compound & space group & method & volume per atom [Å3/atom] \\
\hline
ZnRh$_{3}$Sc$_{2}$ & P$\bar{3}$m1 & r2SCAN meta-GGA & 15.3 \\